We ran r2SCAN on intermetallic MnAl₂Sn [P1̄, No. 2] and found that its magnetic moment per formula unit is 0.00 μB. When CrB₂O₄ [P2₁/c, No. 14] is calculated with r2SCAN+U (remark: the magnetic order is undecided), the magnetic moment per formula unit is 4.00 μB.